Simulation summary

r²SCAN run on tetragonal BaCu2As2 in No. 139 finished: vibrational contribution to the free energy at 50 K = 21 meV atom⁻¹, vibrational contribution to the free energy at 100 K = 15 meV atom⁻¹, vibrational contribution to the free energy at 200 K = -11 meV atom⁻¹, vibrational contribution to the free energy at 298 K = -49 meV atom⁻¹, vibrational contribution to the free energy at 600 K = -209 meV atom⁻¹, vibrational contribution to the free energy at 1000 K = -481 meV atom⁻¹
r²SCAN run on rhombohedral CdCN2 in No. 166 finished: vibrational contribution to the free energy at 50 K = 97 meV atom⁻¹, vibrational contribution to the free energy at 100 K = 94 meV atom⁻¹, vibrational contribution to the free energy at 200 K = 83 meV atom⁻¹, vibrational contribution to the free energy at 298 K = 65 meV atom⁻¹, vibrational contribution to the free energy at 600 K = -24 meV atom⁻¹, vibrational contribution to the free energy at 1000 K = -192 meV atom⁻¹